According to r²SCAN, CoPV (Pnma, orthorhombic) has a cell volume (Z = 4) of 136.6 Å³ and a volume per atom of 11.38 Å³.
According to GGA-PBE, AgTeTl (P63/mmc, hexagonal) has a cell volume (Z = 2) of 188.2 Å³.
At the HISS level, Cu6MgGe (P4/mmm) (remark: doubtful: it relaxed to a cell whose proportions differ from the given one's by over 8%) shows a cell volume of 104.3 Å³, a number of formula units Z of 1 and a volume per atom of 13.03 Å³.
At the HSE level, NbTaMo4 (Cmmm) shows a cell volume (12 atoms) of 193.7 Å³.
At the EAM (force field) level, B2 TaW shows a cell volume (Z = 1) of 33.54 Å³ and a volume per atom of 16.77 Å³.
At the GGA-PBEsol level, BaSrAl2F10 (Imm2) (remark: doubtful: it relaxed to a cell whose proportions differ from the given one's by over 8%) shows a cell volume of 417.9 Å³, a number of atoms in the cell of 28 and a volume per atom of 14.93 Å³.
At the GGA-PBEsol level, PPtRu (F-43m, cubic) shows a cell volume (Z = 4) of 170.8 Å³.
According to r²SCAN, CFHgO3Rb (P-6m2, hexagonal) has a cell volume (Z = 1) of 107.1 Å³ and a volume per atom of 15.30 Å³.